DFT results

At the r2SCAN meta-GGA level, AuHg8 (R-3m) shows a magnetic moment of 0.00 μB per formula unit. At the r2SCAN+rVV10 level, Cs3BiO3 (P213) shows a magnetic moment of 0.00 μB per formula unit.